Ba₂InGaO₅ (space group Imma), hole carriers; HSE06 + spin-orbit coupling; maximum power factor divided by relaxation time at 300 K: 7.5 ×10¹⁰ W/(m K² s); maximum power factor divided by relaxation time at 600 K: 14 ×10¹⁰ W/(m K² s); maximum power factor divided by relaxation time at 900 K: 20 ×10¹⁰ W/(m K² s)
amorphous Al-Ti-O (cation ratio Al:Ti = 51:49); r2SCAN+rVV10 (remark: a learned potential made the glass); mean Born effective charge of aluminum: 3.11 e; mean Born effective charge of oxygen: -2.24 e; mean Born effective charge of titanium: 4.69 e
TaO₂ (100) on cubic GaN (110); r2SCAN+rVV10 (remark: this method failed a lab check: work of separation); W_sep: 1.55 J m-2
PtAu₂Al₆ (space group Immm); r²SCAN; plasma energy (minimum over polarisation directions): 7.40 eV; ratio of the second-largest to the largest principal plasma energy: 0.98; solar absorption efficiency of a flat surface: 23 %; T_vis (daylight, 10 nm thick film): 70 %; −Re(ε)/Im(ε) at a wavelength of 633 nm: 4.09; R(633 nm): 88 %
SrPbSnO₄ (space group Cmcm); vdW-DF2; electron band mass: 0.42 mₑ
Y₃Mg (space group Immm); r²SCAN; plasma frequency: 2.60 eV; √⟨v_F²⟩: 2.81 ×10⁵ m/s; product of resistivity and mean free path: 22.0 ×10⁻¹⁶ Ω m²; smallest principal plasma frequency: 2.24 eV; highest plasma frequency ωp in any direction: 2.80 eV; ρ × λ (best axis): 19.7 ×10⁻¹⁶ Ω m²
Cs₃Li₂NpBr₉ (space group P-3m1); r2SCAN+U; mean net atomic charge of Cs from Bader analysis: 0.87 e; mean net atomic charge of Li from Bader analysis: 0.91 e; mean net atomic charge of Np from Bader analysis: 2.16 e; mean net atomic charge of Br from Bader analysis: -0.73 e
HfCr₂AlC₂ (space group P6₃/mmc); PET-OMat-S (machine-learned potential); polycrystalline shear modulus in the Voigt-Reuss-Hill approximation: 110.3 GPa; VRH-averaged elastic modulus E: 266.6 GPa; C11: 307.5 GPa; C12: 97.05 GPa; C13: 77.90 GPa; C33: 259.7 GPa
chalcopyrite LiAlTe₂, Te_{Al} center; r2SCAN+rVV10 with HSE06 band edges; number of unpaired electrons in the +3 charge state: 0.00; number of unpaired electrons in the +1 charge state: 0.00; number of unpaired electrons in the 0 charge state: 1; number of unpaired electrons in the -1 charge state: 0.00; number of unpaired electrons in the -2 charge state: 1; number of unpaired electrons in the -3 charge state: 0.00
ordered Sr₀.₂₅Ca₀.₇₅HfO₃ (space group Pm), Sr_{Ca} center, 1b site (0.5, 0.5, 0.41), under growth conditions most favorable to the defect; r2SCAN with HSE06 band edges; defect formation energy with EF halfway between the VBM and CBM: 0.06 eV
K₂InTiCl₆ (space group R-3); HSE06 (remark: doubtful); theoretical VBM–CBM gap: 2.66 eV
Y₄Mg₃Ag₁₀ (space group Cmce); r²SCAN; B0: 78 GPa